Calculated properties

Ac1 K2 Se4 U1 (P2/m, no. 10) | r2SCAN+rVV10 | conduction-band density-of-states effective mass 0.38 mₑ | Nc at 300 K 5.9e+18 per cm³ | E(next same-spin CB) − E(lowest CB) 0.08 eV | energy offset to the CBM of the other spin channel 0.29 eV | effective mass of holes 0.87 mₑ | hole density-of-states effective mass 1.4 mₑ
Ba4 O6 Pt1 (R-3c, no. 167) | r²SCAN | conduction-band density-of-states effective mass 9.0 mₑ | Nc at 300 K 6.7e+20 per cm³ | energy separation between the two lowest conduction bands 0.00 eV | effective mass of holes 1.6 mₑ | hole density-of-states effective mass 1.5 mₑ | Nv at 300 K 4.7e+19 per cm³
ordered Na0.5Li0.5CaF3 (R3, no. 146) | r²SCAN | conduction-band density-of-states effective mass 0.62 mₑ | Nc at 300 K 1.2e+19 per cm³ | energy separation between the two lowest conduction bands 2.00 eV | effective mass of holes 23 mₑ | hole density-of-states effective mass 23 mₑ | Nv at 300 K 2.8e+21 per cm³
Gd1 I6 K1 Na2 (C2, no. 5) | r2SCAN+rVV10 | conduction-band density-of-states effective mass 27 mₑ | Nc at 300 K 3.6e+21 per cm³ | E(next same-spin CB) − E(lowest CB) 0.03 eV | energy offset to the CBM of the other spin channel 0.84 eV | effective mass of holes 2.0 mₑ | hole density-of-states effective mass 2.0 mₑ
orthorhombic cordierite Mg2Al4Si5O18 | r²SCAN | conduction-band density-of-states effective mass 0.51 mₑ | Nc at 300 K 9.1e+18 per cm³ | energy separation between the two lowest conduction bands 1.71 eV | effective mass of holes 3.6 mₑ | hole density-of-states effective mass 5.4 mₑ | Nv at 300 K 3.1e+20 per cm³
Ce1 Cl6 K1 Na1 (P-31c, no. 163) | r2SCAN+rVV10 | conduction-band density-of-states effective mass 43 mₑ | Nc at 300 K 7e+21 per cm³ | energy separation between the two lowest conduction bands 0.00 eV | effective mass of holes 17 mₑ | hole density-of-states effective mass 23 mₑ | Nv at 300 K 2.8e+21 per cm³
K2 Tb1 Te4 Y1 (P2/m, no. 10) | r2SCAN+rVV10 | conduction-band density-of-states effective mass 1.3 mₑ | Nc at 300 K 3.8e+19 per cm³ | energy separation between the two lowest conduction bands 0.00 eV | effective mass of holes 0.52 mₑ | hole density-of-states effective mass 1.0 mₑ | Nv at 300 K 2.6e+19 per cm³
Na2Sc2RuO6 (C2/m) | r²SCAN | conduction-band density-of-states effective mass 12 mₑ | Nc at 300 K 1e+21 per cm³ | E(next same-spin CB) − E(lowest CB) 0.03 eV | effective mass of holes 27 mₑ | hole density-of-states effective mass 18 mₑ | Nv at 300 K 1.9e+21 per cm³
MnInF3 (Ama2) | r2SCAN+U | conduction-band density-of-states effective mass 0.95 mₑ | Nc at 300 K 2.3e+19 per cm³ | E(next same-spin CB) − E(lowest CB) 0.58 eV | effective mass of holes 1.8 mₑ | hole density-of-states effective mass 2.7 mₑ | Nv at 300 K 1.1e+20 per cm³
Ca1 K2 O12 P4 (I-4, no. 82) | r²SCAN | conduction-band density-of-states effective mass 0.54 mₑ | Nc at 300 K 1e+19 per cm³ | energy separation between the two lowest conduction bands 1.56 eV | effective mass of holes 15 mₑ | hole density-of-states effective mass 13 mₑ | Nv at 300 K 1.2e+21 per cm³
HfTiRh2Sb2 (Pm) | r²SCAN | conduction-band density-of-states effective mass 0.82 mₑ | Nc at 300 K 1.9e+19 per cm³ | energy separation between the two lowest conduction bands 0.07 eV | effective mass of holes 0.72 mₑ | hole density-of-states effective mass 2.3 mₑ | Nv at 300 K 8.7e+19 per cm³
C16H12Mn3N2O16 (P-1, no. 2) | r2SCAN+rVV10 | conduction-band density-of-states effective mass 5.8 mₑ | Nc at 300 K 3.5e+20 per cm³ | E(next same-spin CB) − E(lowest CB) 0.11 eV | effective mass of holes 50 mₑ | hole density-of-states effective mass 12 mₑ | Nv at 300 K 1.1e+21 per cm³
Mn1 O6 Te1 Tl2 (P-31c, no. 163) | r2SCAN+U+rVV10 | conduction-band density-of-states effective mass 2.1 mₑ | Nc at 300 K 7.5e+19 per cm³ | E(next same-spin CB) − E(lowest CB) 0.03 eV | effective mass of holes 0.45 mₑ | hole density-of-states effective mass 0.43 mₑ | Nv at 300 K 7.1e+18 per cm³
C7H10AgClN2O4 (P-1) | r2SCAN+rVV10 | conduction-band density-of-states effective mass 6.9 mₑ | Nc at 300 K 4.5e+20 per cm³ | energy separation between the two lowest conduction bands 0.12 eV | effective mass of holes 11 mₑ | hole density-of-states effective mass 7.9 mₑ | Nv at 300 K 5.6e+20 per cm³
F6 Fr2 Mo1 (I4/mmm, no. 139) | r2SCAN+U | conduction-band density-of-states effective mass 7.8 mₑ | Nc at 300 K 5.5e+20 per cm³ | E(next same-spin CB) − E(lowest CB) 2.73 eV | energy offset to the CBM of the other spin channel 1.07 eV | hole density-of-states effective mass 25 mₑ | Nv at 300 K 3.2e+21 per cm³
Ba1 Ge1 Mo1 O6 (P312, no. 149) | r²SCAN | conduction-band density-of-states effective mass 1.2 mₑ | Nc at 300 K 3.2e+19 per cm³ | energy separation between the two lowest conduction bands 1.20 eV | effective mass of holes 2.5 mₑ | hole density-of-states effective mass 3.7 mₑ | Nv at 300 K 1.8e+20 per cm³